Crystal  Space group  Method  Formation enthalpy [eV/atom]  lab value
palladium silicide (Pd3Si)  Pnma  r²SCAN  -0.6  formation enthalpy -252.3 kJ/mol